Within strained cells' stresses (r²SCAN+rVV10), BaCd$_2$Sb$_2$ in No. 62 (temperature: 600, bands: hse06, carriers: electrons, doping: 19) is found to have a P-wave modulus M as provided to AMSET of 66 GPa.
Within strained cells' stresses (r²SCAN), behierite (tantalum borate) is found to have a P-wave modulus M as provided to AMSET of 529 GPa.
Within strained cells' stresses (r²SCAN+rVV10), Si2TeS in P1 (temperature: 900, bands: hse06, carriers: holes, doping: 19) is found to have a P-wave modulus M as provided to AMSET of 47 GPa.
Within strained cells' stresses (r²SCAN+rVV10), CaSn4Te5 in I4/m (temperature: 600, bands: hse06, carriers: electrons, doping: 19) is found to have a P-wave modulus M as provided to AMSET of 83 GPa.